{"formula": "GeC", "sg": "No. 156", "case": "at 6 GPa", "xc": "DFT-HSE06", "electron band mass [m₀]": 0.45}